First-principles data

Within r2SCAN meta-GGA, hexagonal Tb5Tl3 (P63/mcm) (remark: 4f levels left out) is found to have an E_above_hull of 18 meV atom⁻¹, a density of states at the Fermi energy of 1.13 per eV per atom, a γ_band of 21.28 mJ/(mol K²), a calculated density of 9.96 g/cc and a formation energy E_f calculated with spin–orbit coupling (SOC) of -0.490 eV/atom.
Within PBEsol+DMFT, rhombohedral VFe2Ni (R-3m) is found to have an electronic specific-heat coefficient γ of 73.00 mJ/(mol K²).
Within r2SCAN meta-GGA, tetragonal YCu2Zn2 (I4/mmm) is found to have an E_above_hull of 65 meV atom⁻¹, a cohesive energy E_c of 3.23 eV/atom, a density of states at the Fermi energy of 0.50 per eV per atom, a γ_band of 5.90 mJ/(mol K²) and a calculated density of 6.92 g/cc.
Within r2SCAN+rVV10, a-Ge34Sb19Te47 (at.%) (remark: a learned potential made the glass) is found to have a lattice vibrational entropy at 300 K of 5.59 k_B per atom and a ZPE of 20.2 meV atom⁻¹.
hexagonal LaMg3N3 (P63/mmc) was studied in PET-MAD, harmonic, at constant volume, on a structure that the potential relaxed and DFT didn't, where its lattice specific heat C_v at 298 K (harmonic phonons, ML potential) equals 140.7 J/(mol K).
monoclinic Sr2Zn2Si (C2/m) was studied in r2SCAN meta-GGA, where its E_above_hull equals 38 meV atom⁻¹, its cohesive energy E_c equals 2.60 eV/atom, its density of states at the Fermi energy equals 0.41 per eV per atom, its γ_band equals 4.85 mJ/(mol K²) and its calculated density equals 4.17 g/cc.
In experiments on MgSiO3 (Pbca), the standard entropy is 67.86 J/(mol K) (enstatite, 298 K). orthoenstatite magnesium metasilicate (MgSiO3) was studied in r2SCAN meta-GGA, where its S_vib(50 K) equals 1.5 J/(mol K), its S_vib(100 K) equals 10.0 J/(mol K), its S_vib(200 K) equals 37.5 J/(mol K), its S_vib(298 K) equals 65.5 J/(mol K), its S_vib(600 K) equals 132.0 J/(mol K) and its S_vib(1000 K) equals 190.5 J/(mol K).
Within r2SCAN meta-GGA, tetragonal BaCaGa (P4/nmm) is found to have an E_above_hull of 31 meV atom⁻¹, a cohesive energy E_c of 2.66 eV/atom, a density of states at the Fermi energy of 1.05 per eV per atom, a γ_band of 7.41 mJ/(mol K²) and a calculated density of 3.73 g/cc.
Within r2SCAN meta-GGA, tetragonal ZrFeGe2 (P4/nmm) is found to have an E_above_hull of 0.0 meV atom⁻¹, a cohesive energy E_c of 5.02 eV/atom, a density of states at the Fermi energy of 0.39 per eV per atom, a γ_band of 3.68 mJ/(mol K²) and a calculated density of 7.29 g/cc.
monoclinic Bi3Sb2Te2 (C2/m) was studied in r2SCAN+rVV10, where its E_above_hull equals 100 meV atom⁻¹, its cohesive energy E_c equals 2.64 eV/atom, its density of states at the Fermi energy equals 0.25 per eV per atom, its γ_band equals 4.13 mJ/(mol K²), its calculated density equals 7.68 g/cc and its formation energy E_f calculated with spin–orbit coupling (SOC) equals 0.003 eV/atom.
Within r2SCAN meta-GGA, Cu3Au-type VPt3 is found to have a S_vib(50 K) of 14.8 J/(mol K), a S_vib(100 K) of 51.6 J/(mol K), a S_vib(200 K) of 108.4 J/(mol K), a S_vib(298 K) of 145.6 J/(mol K), a S_vib(600 K) of 214.0 J/(mol K) and a S_vib(1000 K) of 264.4 J/(mol K).
Tl2TcOF5 (Fmm2) was studied in r2SCAN+rVV10, where its E_above_hull equals 83 meV atom⁻¹, its cohesive energy E_c equals 4.16 eV/atom, its density of states at the Fermi energy equals 0.04 per eV per atom, its γ_band equals 0.81 mJ/(mol K²), its calculated density equals 6.75 g/cc and its formation energy E_f calculated with spin–orbit coupling (SOC) equals -2.047 eV/atom.
monoclinic Ba2Y3Te6 (C2/m) was studied in r2SCAN+rVV10, where its E_above_hull equals 28 meV atom⁻¹, its cohesive energy E_c equals 4.78 eV/atom, its density of states at the Fermi energy equals 0.30 per eV per atom, its γ_band equals 7.9 mJ/(mol K²), its calculated density equals 5.32 g/cc and its formation energy E_f calculated with spin–orbit coupling (SOC) equals -1.815 eV/atom.
Within r2SCAN+rVV10, tetragonal Ba6Bi3O2 (I4/mmm) is found to have an E_above_hull of 64 meV atom⁻¹, a cohesive energy E_c of 4.20 eV/atom, a density of states at the Fermi energy of 0.54 per eV per atom, a γ_band of 14.0 mJ/(mol K²), a calculated density of 6.17 g/cc and a formation energy E_f calculated with spin–orbit coupling (SOC) of -1.788 eV/atom.
orthorhombic Sr2SnS4 (Ama2) was studied in r2SCAN+rVV10, where its S_vib(50 K) equals 33.6 J/(mol K), its S_vib(100 K) equals 89.6 J/(mol K), its S_vib(200 K) equals 179.9 J/(mol K), its S_vib(298 K) equals 242.2 J/(mol K), its S_vib(600 K) equals 359.1 J/(mol K) and its S_vib(1000 K) equals 447.3 J/(mol K).
hexagonal LaMnNi4 (P-6m2) was studied in r2SCAN meta-GGA, where its E_above_hull equals 47 meV atom⁻¹, its cohesive energy E_c equals 4.52 eV/atom, its density of states at the Fermi energy equals 0.75 per eV per atom, its γ_band equals 10.56 mJ/(mol K²) and its calculated density equals 8.06 g/cc.
TiTaNb2 (F-43m) was studied in r2SCAN meta-GGA, where its lowest optical-branch frequency at the BZ center (negative for an imaginary mode) equals 80.60 1/cm, its isotropically averaged linear thermal expansion coefficient (TEC) at 300 K equals 8.494 10⁻⁶/K, its Grüneisen γ(300 K) equals 1.796, its C_p at 300 K equals 101.96 J/(mol K) and its standard entropy at 298.15 K equals 158.64 J/(mol K).
Within r2SCAN, harmonic, at constant volume, tetragonal CaZnAlSbO6 (P42/n) is found to have a harmonic heat capacity C_V at 298 K (r2SCAN) of 185 J/(mol K).
Nb6RuIn (Pm-3) was studied in r2SCAN meta-GGA, where its E_above_hull equals 14 meV atom⁻¹, its cohesive energy E_c equals 6.06 eV/atom, its density of states at the Fermi energy equals 0.72 per eV per atom, its γ_band equals 13.60 mJ/(mol K²) and its calculated density equals 9.04 g/cc.
cubic NbCu2Al (Fm-3m) was studied in PBEsol+DMFT, where its electronic specific-heat coefficient γ equals 6.820 mJ/(mol K²).
tetragonal V4Co5As5 (I-4) was studied in r2SCAN meta-GGA, where its heat capacity at 50 K and constant volume equals 39 J/(mol K), its heat capacity at 100 K and constant volume equals 150 J/(mol K), its heat capacity at 200 K and constant volume equals 272 J/(mol K), its heat capacity at 298 K and constant volume equals 311 J/(mol K), its heat capacity at 600 K and constant volume equals 339 J/(mol K) and its heat capacity at 1000 K and constant volume equals 346 J/(mol K).
Within PBEsol+DMFT, trigonal CoNi3Cu2 (P-3m1) is found to have an electronic specific-heat coefficient γ of 117.06 mJ/(mol K²).
rhombohedral Mg4VO5 (R-3m) was studied in harmonic phonons (r2SCAN+U, with PBEsol+U's Born charges), where its lowest phonon frequency ω_min in r2SCAN+U (negative if imaginary, otherwise set to 0) equals 0 1/cm, its highest r2SCAN+U phonon frequency equals 711 1/cm, its centroid of the r2SCAN+U phonon DOS equals 391 1/cm, its upper limit over lower limit of the lowest-frequency gap in the r2SCAN+U phonon spectrum (set to 1 without a gap) equals 1, its phonon zero-point energy E_ZP from r2SCAN with a Hubbard U correction equals 72.8 meV atom⁻¹ and its r2SCAN+U vibrational entropy S_vib at 298 K equals 140 J/(mol K).
Within r2SCAN meta-GGA, orthorhombic LaCoAl4 (Pmma) is found to have a heat capacity at 50 K and constant volume of 24.0 J/(mol K), a heat capacity at 100 K and constant volume of 70.2 J/(mol K), a heat capacity at 200 K and constant volume of 118.2 J/(mol K), a heat capacity at 298 K and constant volume of 133.8 J/(mol K), a heat capacity at 600 K and constant volume of 145.2 J/(mol K) and a heat capacity at 1000 K and constant volume of 148.2 J/(mol K).
Within PBEsol+DMFT, tetragonal Co2PtNi (I4/mmm) (-3% (100) biaxial strain, out-of-plane dimension fixed) is found to have an electronic specific-heat coefficient γ of 44.96 mJ/(mol K²).
Within r2SCAN meta-GGA, TiSnS2 (P63/mmc) is found to have an E_above_hull of 59 meV atom⁻¹, a cohesive energy E_c of 4.55 eV/atom, a density of states at the Fermi energy of 0.31 per eV per atom, a γ_band of 2.92 mJ/(mol K²), a calculated density of 4.55 g/cc and a formation energy E_f calculated with spin–orbit coupling (SOC) of -1.085 eV/atom.
Within PBEsol+DMFT, a hexagonal Hf6NiSe2(10-10) slab (P-62m) (6.3 Å thick layer) is found to have an electronic specific-heat coefficient γ of 29.178 mJ/(mol K²).
Within r2SCAN meta-GGA, tetragonal SmScGe (I4/mmm) is found to have an E_above_hull of 0.0 meV atom⁻¹, a density of states at the Fermi energy of 0.51 per eV per atom, a γ_band of 3.60 mJ/(mol K²), a calculated density of 6.15 g/cc and a total moment (4f moments not included) of 0.97 μB per formula unit.
Within PBEsol+DMFT, orthorhombic Ni5Ag (Cmmm) is found to have an electronic specific-heat coefficient γ of 136.92 mJ/(mol K²).
Within r2SCAN meta-GGA, monoclinic Y2CuP2O (C2/m) is found to have a S_vib(50 K) of 12.6 J/(mol K), a S_vib(100 K) of 46.8 J/(mol K), a S_vib(200 K) of 112.8 J/(mol K), a S_vib(298 K) of 163.2 J/(mol K), a S_vib(600 K) of 261.0 J/(mol K) and a S_vib(1000 K) of 336.0 J/(mol K).
Within r2SCAN meta-GGA, tetragonal LaYMn4Ge4 (P4/mmm) is found to have an E_above_hull of 0.0 meV atom⁻¹, a cohesive energy E_c of 4.27 eV/atom, a density of states at the Fermi energy of 0.48 per eV per atom, a γ_band of 11.4 mJ/(mol K²) and a calculated density of 6.49 g/cc.
orthorhombic YNi2Zn5 (Immm) was studied in r2SCAN meta-GGA, where its E_above_hull equals 85 meV atom⁻¹, its cohesive energy E_c equals 2.88 eV/atom, its density of states at the Fermi energy equals 0.44 per eV per atom, its γ_band equals 8.40 mJ/(mol K²) and its calculated density equals 7.18 g/cc.